Computed values

At the r²SCAN+SOC level, Ti₂VPt (space group P4/mmm) shows a unit cell volume (4 atoms) of 60.54 Å³ and a volume per atom of 15.14 Å³. According to GGA-PBE, TlCl (space group Pm-3m) has a unit cell volume of 59.32 Å³ and a number of atoms in the cell of 2. According to r²SCAN+D3(BJ)-ATM, Rb₂NaAgTiSe₄ (space group C222) has a unit cell volume of 553.5 Å³, a number of atoms in the cell of 18 and a volume per atom of 30.75 Å³. According to r²SCAN, Mg₃Pd₂PtGa₃ (space group P-62m) has a unit cell volume of 149.7 Å³, a number of atoms in the cell of 9 and a volume per atom of 16.63 Å³.